First-principles data

With DD-RSH-CAM, we obtain for an interstitial hydrogen atom (H_i) in AgInS2 (Pna21) a transition level above valence band (+1/0) of 2.09 eV and a transition level below conduction band (+1/0) of 0.02 eV.
With r²SCAN with HSE06 band edges, we obtain for an interstitial hydrogen atom (H_i) in IrPTe (Pbca) a transition level above valence band (+1/-1) of 1.16 eV and a transition level below conduction band (+1/-1) of 0.38 eV.
With HSE06 hybrid DFT, we obtain for a carbon self-interstitial (C_i) in Sc2CF2 (P-3m1) a transition level above valence band (+1/0) of 1.13 eV, a transition level below conduction band (+1/0) of 0.72 eV, a transition level above valence band (0/-1) of 1.48 eV, a transition level below conduction band (0/-1) of 0.37 eV, a transition level above valence band (-1/-2) of 1.64 eV and a transition level below conduction band (-1/-2) of 0.22 eV.
Calculations on Cu vacancy in CuAu-ordered CuInS2 (P-4m2) with HSE06 hybrid DFT yield a transition level above valence band (0/-1) of 0.06 eV and a transition level below conduction band (0/-1) of 1.13 eV.
With DD-RSH-CAM, we obtain for a vacant oxygen site (Va_O) in CaBi2O4 (C2/m) (site 4i at 0.37 0 0.04) (remark: further charges may be stable) a transition level above valence band (+2/0) of 3.04 eV and a transition level below conduction band (+2/0) of 0.76 eV.
With HSE06 hybrid DFT, we obtain for a vacant sulfur site (Va_S) in B1 CaS (remark: further charges may be stable) a transition level above valence band (+2/+1) of 1.62 eV, a transition level below conduction band (+2/+1) of 1.79 eV, a transition level above valence band (+1/0) of 2.76 eV and a transition level below conduction band (+1/0) of 0.66 eV.
With r²SCAN with HSE06 band edges, we obtain for an interstitial copper atom (Cu_i) in alpha-SrCN2 a transition level above valence band (+2/+1) of 0.18 eV, a transition level below conduction band (+2/+1) of 4.66 eV, a transition level above valence band (+1/0) of 3.57 eV, a transition level below conduction band (+1/0) of 1.26 eV, a transition level above valence band (0/-1) of 3.80 eV and a transition level below conduction band (0/-1) of 1.03 eV.
With HSE06 hybrid DFT, we obtain for a selenium atom occupying a tantalum site (Se_Ta) in non-crystalline Ta2O5 (mean over sites) (remark: this method failed its lab check; a learned potential made the glass) a transition level above valence band (+1/0) of 2.84 eV, a transition level below conduction band (+1/0) of 2.04 eV, a transition level above valence band (0/-1) of 1.38 eV, a transition level below conduction band (0/-1) of 3.51 eV, a transition level above valence band (+1/-1) of 2.11 eV and a transition level below conduction band (+1/-1) of 2.77 eV.
Calculations on Mg on La's site in LaBiO4 (C2/c) with r²SCAN with HSE06 band edges (remark: further charges may be stable) yield a transition level above valence band (+3/+2) of 1.02 eV, a transition level below conduction band (+3/+2) of 1.43 eV, a transition level above valence band (+2/-1) of 1.20 eV and a transition level below conduction band (+2/-1) of 1.26 eV.
Calculations on La on Hf's site next to interstitial F in monoclinic HfO2 (P21/c) with PBE0 (remark: the host may rearrange around La_Hf–F_i(0)) yield a transition level above valence band (0/-2) of 2.32 eV.
With HSE06 hybrid DFT, we obtain for a germanium atom occupying a titanium site (Ge_Ti) in non-crystalline SrTiO3 (mean over sites) (remark: this method failed its lab check; a learned potential made the glass; the carrier often lies away from the defect) a transition level above valence band (+1/0) of 0.90 eV, a transition level below conduction band (+1/0) of 3.90 eV, a transition level above valence band (0/-1) of 4.18 eV, a transition level below conduction band (0/-1) of 0.62 eV, a transition level above valence band (-1/-2) of 3.81 eV and a transition level below conduction band (-1/-2) of 0.99 eV.
With r2SCAN meta-GGA, we obtain for Cl on O's site in amorphous SiO2 (mean over sites) (remark: the same calculation in HSE06 failed its lab check; a learned potential made the glass) a transition level above valence band (+1/0) of 4.04 eV, a transition level above valence band (0/-1) of 3.90 eV and a transition level above valence band (+1/-1) of 3.97 eV.
Calculations on an interstitial hydrogen atom (H_i) in Cu2HgSiTeS3 (Cm) with r²SCAN with HSE06 band edges yield a transition level above valence band (+1/-1) of 0.81 eV and a transition level below conduction band (+1/-1) of 0.40 eV.
Calculations on a vacant selenium site (Va_Se) in Sb16Se21S3 (P-1) (site 2i at 0.39 0.7 0.71) with DD-RSH-CAM (remark: further charges may be stable) yield a transition level above valence band (+2/0) of 0.89 eV and a transition level below conduction band (+2/0) of 0.54 eV.
With HSE06 hybrid DFT, we obtain for Cl on O's site in Lu3AlO6 (Cmc21) (site 4a at 0 0.46 0.71) a transition level above valence band (+1/0) of 5.15 eV, a transition level below conduction band (+1/0) of 0.64 eV, a transition level above valence band (0/-1) of 5.26 eV and a transition level below conduction band (0/-1) of 0.53 eV.
With r²SCAN+rVV10 with HSE06 band edges, we obtain for a thallium antisite on the tellurium site (Tl_Te) in Tl2TeO3 (P21/c) (remark: further charges may be stable) a transition level above valence band (-1/-3) of 1.67 eV and a transition level below conduction band (-1/-3) of 1.42 eV.
With r²SCAN with HSE06 band edges, we obtain for a vacant fluorine site (Va_F) in orthorhombic YF3 (site 8d at 0.17 0.56 0.88) (remark: further charges may be stable) a transition level above valence band (+1/0) of 7.29 eV, a transition level below conduction band (+1/0) of 2.97 eV, a transition level above valence band (0/-1) of 8.28 eV and a transition level below conduction band (0/-1) of 1.97 eV.
With HSE06 hybrid DFT, we obtain for interstitial Cu in sulvanite Cu3NbS4 (P-43m) (remark: further charges may be stable) a transition level above valence band (+1/0) of 2.07 eV and a transition level below conduction band (+1/0) of 0.56 eV.
With HSE06 hybrid DFT, we obtain for a vacant titanium site (Va_Ti) in brookite TiO2 a transition level above valence band (+4/+3) of 0.94 eV and a transition level below conduction band (+4/+3) of 2.93 eV.
Calculations on the complex formed by a gallium atom occupying a zirconium lattice site and a chlorine atom occupying an oxygen lattice site (Ga_Zr–Cl_O) in monoclinic ZrO2 (P21/c) with HSE06 hybrid DFT (remark: the host may rearrange around Cl_O–Ga_Zr(+4)) yield a transition level above valence band (+4/0) of 0.76 eV and a transition level below conduction band (+4/0) of 4.45 eV.
Calculations on Si on Al's site in ZnAl2Te4 (I-4) (site 2c at 0 0.5 0.25) with HSE06 hybrid DFT yield a transition level above valence band (+1/0) of 1.74 eV, a transition level below conduction band (+1/0) of 0.70 eV, a transition level above valence band (0/-1) of 1.85 eV and a transition level below conduction band (0/-1) of 0.60 eV.
With HSE06 hybrid DFT, we obtain for an aluminum atom occupying a beryllium lattice site (Al_Be) in BeCN2 (I-4m2) a transition level above valence band (+1/-1) of 3.08 eV and a transition level below conduction band (+1/-1) of 1.93 eV.
With r²SCAN with HSE06 band edges, we obtain for a vacant mercury site (Va_Hg) in AgHg2AlS4 (I-42m) (remark: further charges may be stable) a transition level above valence band (-1/-2) of 0.66 eV and a transition level below conduction band (-1/-2) of 0.90 eV.
With HSE06 hybrid DFT, we obtain for a silicon antisite on the boron site (Si_B) in LaSiBO5 (P31) a transition level above valence band (+1/-1) of 5.13 eV and a transition level below conduction band (+1/-1) of 2.04 eV.